{"compound": "As4GeSnZn2", "space_group": "I-4, tetragonal", "system": "chromium replacing tin (CrSn)", "method": "the study of a defect in HSE06 (with r²SCAN's lattice and size correction)", "acceptor transition level of the defect above the valence band maximum (HSE06) [eV]": 0.43, "deepest defect level from the nearest band edge (HSE06) [eV]": 0.43}
{"compound": "BiBr2ClSSe3W2", "space_group": "C2, monoclinic", "system": "arsenic replacing selenium (AsSe)", "method": "the study of a defect in HSE06 (with r²SCAN+rVV10's lattice and size correction)", "acceptor transition level of the defect above the valence band maximum (HSE06) [eV]": 0.40, "deepest defect level from the nearest band edge (HSE06) [eV]": 0.40}